{"compound": "Li₂TaO₃", "space_group": "C2/m, no. 12", "method": "HSE06", "high-frequency dielectric constant": 4.45, "refraction index": 2.11, "optical anisotropy Δn": 0.599, "R (below Eg)": 0.127, "αel [Å³ per formula unit]": 7.32}